DFT results

At the r²SCAN level, GaAgMg$_2$SeS$_3$ in Cm, no. 8 shows a unit cell volume of 365.7 Å³ and a number of formula units Z of 2.